DFT results

Bi2Eu3F4S4 (#139) | r2SCAN+rVV10 | density 6.83 g/cm³
Fe2K5Ni4O16 (#164) | r2SCAN | density 3.21 g/cm³ | energy above competing phases 39 meV/atom | cohesive energy 4.20 eV/atom | states at Fermi level 0.29 per eV per atom
CaTiMg amorphous alloy (atomic ratio Ca:Ti:Mg = 68:20:12) | r2SCAN (remark: a learned potential made the glass; the alloy has partly unmixed) | density 1.84 g/cm³
SeSn3Te2 (#156) | PBEsol | density 6.499 g/cm³ | mean distance to the nearest neighbour 3.059 Å | lattice constant a 4.370 Å | lattice constant c 10.66 Å | mean distance from the Sn site to its first shell of neighbours 3.077 Å
BY (#166) | r2SCAN+D4 | density 4.85 g/cm³ | energy above competing phases 67 meV/atom | states at Fermi level 0.83 per eV per atom
Ba2PdO4 (I4/mmm), no spin | r2SCAN | density 6.78 g/cm³ | cohesive energy 4.77 eV/atom | states at Fermi level 0.539 per eV per atom
a-AsPSe (atomic ratio As:P:Se = 16:5:79) | r2SCAN+rVV10 (remark: a learned potential made the glass) | density 4.22 g/cm³
GaO3Sb (#148) | r2SCAN+rVV10 | density 5.43 g/cm³ | cohesive energy 4.65 eV/atom
InN (F-43m) | r2SCAN | density 6.85 g/cm³ | energy above competing phases 13 meV/atom | cohesive energy 3.67 eV/atom | states at Fermi level 0.00 per eV per atom; vs expt.: density 6.97 g/cm³ (cubic, X-ray); InN (P63mc): cohesive energy 3.86 eV per atom (heats of formation)
Al2IrSi2 (#12) | r2SCAN | density 6.49 g/cm³ | cohesive energy 5.13 eV/atom | states at Fermi level 0.14 per eV per atom
Sc3Hf3FeBi2 (P-62m) | r2SCAN | density 9.29 g/cm³
LuZn3WN5 (P21) | r2SCAN | density 8.01 g/cm³ | cohesive energy 4.75 eV/atom
Bi3SbTe6 (R3m) | r2SCAN | density 7.00 g/cm³ | energy above competing phases 2 meV/atom | cohesive energy 2.54 eV/atom
a-Si–Al–Ca–O–N (26.8 at.% Si, 12.4 at.% Al, 2.1 at.% Ca, 28.2 at.% O and 30.6 at.% N) | r2SCAN+rVV10 (remark: a learned potential made the glass) | density 2.892 g/cm³ | Young's modulus 167.550 GPa | mean coordination of the cations 4.176 | mean bond length 1.798 Å | formation energy -2.009 eV/atom
a-Si–Ta–O–N (21.2 at.% Si, 11.4 at.% Ta, 59.9 at.% O and 7.4 at.% N) | a learned potential | density 4.081 g/cm³ | number density 65.958 atoms/nm³ | mean coordination of the cations 4.381
Ir2Re (#141) | r2SCAN | density 22.06 g/cm³ | energy above competing phases 87 meV/atom | cohesive energy 7.43 eV/atom | states at Fermi level 0.69 per eV per atom
Ba3Bi4Cs2 (#14) | r2SCAN+rVV10 | density 6.21 g/cm³ | energy above competing phases 24 meV/atom | cohesive energy 2.95 eV/atom
Zn2HfSnN4 (Pc) | PBEsol | density 7.54 g/cm³ | energy above competing phases 58 meV/atom
a-GeTeSe (atomic ratio Ge:Te:Se = 25:15:60) | r2SCAN+rVV10 (remark: a learned potential made the glass) | density 4.40 g/cm³
a-Ca16.6Al15.3Si9.5O58.6 | r2SCAN+rVV10 (remark: a learned potential made the glass) | density 2.91 g/cm³
La4Ti3O12 (R-3) | PBEsol | density 6.46 g/cm³
LiNbO3-type magnesium metastannate | r2SCAN | density 5.71 g/cm³ | energy above competing phases 5 meV/atom | cohesive energy 4.99 eV/atom
Mg32PRh31Si32 (#8) | r2SCAN | density 5.51 g/cm³ | energy above competing phases 19 meV/atom | cohesive energy 4.64 eV/atom | states at Fermi level 0.35 per eV per atom
BaCu2S3Sr (#4) | r2SCAN | density 4.77 g/cm³ | energy above competing phases 37 meV/atom | cohesive energy 4.40 eV/atom